Calculated properties

Sc4Zn3Al intermetallic (space group R-3m, no. 166) | r²SCAN | cell volume per atom 18.7 A^3/atom
BaLa4Sb5 (barium lanthanum antimonide) (space group Immm, no. 71), 121Sb Mössbauer spectroscopy | r²SCAN+rVV10 | mean isomer shift δ with respect to InSb 0.77 mm/s
SnSb2Te4 on WS2 | r²SCAN+rVV10 | binding energy Eb 15.9 meV/Å^2 | interlayer separation 3.52 Å | interface dipole potential step -0.0650 eV
C8H16Cl2N4O2 (space group P21, no. 4) | r²SCAN+rVV10 | hole effective mass along b 6.3 m0
AuTe2I (space group Pmma), holes | r²SCAN + SOC (remark: The undoped crystal's own electrons and holes change the coefficient by 10 μV/K or more up to 10²⁰ per cm³ at 300 K, up to 10²⁰ at 600 K and up to 10²⁰ at 900 K, and the second set's often at heavier doping and lower temperature too. Those values hang on the overlap, and on giving electrons and holes the same relaxation time. r2SCAN can close a real gap. HSE06 gives these bands no gap) | 300 K Seebeck coefficient when doped to 1e+18 carriers per cubic centimeter 1 μV/K | 300 K Seebeck coefficient when doped to 1e+21 carriers per cubic centimeter 21 μV/K
BaNi2V2O8 (barium nickel vanadium oxide) (space group R-3, no. 148) | r²SCAN+U | average electron effective mass 6.00 m0
CrMoNb3SiB2 (space group Fmm2, no. 42) | r²SCAN | E_f -0.62 eV atom⁻¹
ScHfNi2Ga4 intermetallic (space group Amm2, no. 38) | r²SCAN | absolute value of eQV_zz/h at the hafnium nucleus 919 MHz | highest Hf NQR frequency 194 MHz
GaNb4N3 (space group P63/mmc) | r²SCAN | magnetization M 0.00 μ_B/atom
Ni9Sn intermetallic (space group P4/mmm, no. 123) | r²SCAN | G-modulus 86 GPa | E 226 GPa
SnCs2I5Cl (space group I4mm, no. 107), 119Sn Mössbauer spectroscopy | r²SCAN+rVV10 | Sn isomer shift relative to CaSnO3 or SnO2 1.33 mm/s | Sn quadrupole splitting -0.01 mm/s | electric field gradient Vzz at Sn 0.122 ×10²¹ V/m² | tin electric field gradient (EFG) asymmetry parameter 0.00
tri-alpha-PbO2-type Ta2ZnO6, titanium replacing tantalum (Ti_Ta), Wyckoff 4c, x = 0, y = 0.78, z = 0.25, in the chemical potential limit that most favors the defect | r²SCAN with HSE06 band edges (remark: further charges may be stable) | formation energy E_f of the defect with charge -1 for a Fermi level at the top of the valence band 2.58 eV | formation energy E_f of the defect with charge -2 for a Fermi level at the top of the valence band 6.70 eV
Nb3GeC (space group Cmcm, no. 63) | r²SCAN | number of electrons in occupied 2p states per C atom 3.2 | EF-referenced center of mass of the occupied C 2p partial DOS -4.45 eV
BaMnSe2O8 (space group R-3, no. 148) | r²SCAN+U | E_VBM − E_VBM(opposite spin) 1.51 eV | conduction band edge splitting ΔEc between spin channels 0.23 eV
Ba3Pd4Sn4 intermetallic (space group Immm, no. 71) | r²SCAN | calculated band gap 0.00 eV
In3SbS6 (space group P21/m, no. 11), electrons as charge carriers | r²SCAN + SOC | 600 K Seebeck coefficient when doped to 1e+18 carriers per cubic centimeter -649 μV/K | 600 K Seebeck coefficient when doped to 1e+19 carriers per cubic centimeter -451 μV/K | 600 K Seebeck coefficient when doped to 1e+20 carriers per cubic centimeter -257 μV/K | 600 K Seebeck coefficient when doped to 1e+21 carriers per cubic centimeter -98 μV/K